Computed values

DFT-HSE06 run on MgBe2Te3 (Cc), Be vacancy, site 4a at 0.5 0.24 0.99 (remark: further charges may be stable) finished: (−1/−2) thermodynamic transition level above the valence band edge = 0.94 eV, (−1/−2) thermodynamic transition level below the conduction band edge = 1.82 eV